Computed values

C₃CoN₃Sr₃ (P6₃/m, no. 176), electrons by r2SCAN + SOC (remark: The undoped crystal's own electrons and holes change the coefficient by 10 μV/K or more up to 10¹⁸ per cm³ at 900 K, and the second set's often at heavier doping and lower temperature too. Those values hang on the gap, and on giving electrons and holes the same relaxation time. r2SCAN usually makes a gap too narrow. HSE06 gives these bands a gap of 1.68 eV) -> Seebeck coefficient (1e+18 cm⁻³ doping, 300 K) -485 μV K⁻¹, Seebeck coefficient (1e+19 cm⁻³ doping, 300 K) -290 μV K⁻¹, Seebeck coefficient (1e+20 cm⁻³ doping, 300 K) -117 μV K⁻¹, Seebeck coefficient (1e+21 cm⁻³ doping, 300 K) -26 μV K⁻¹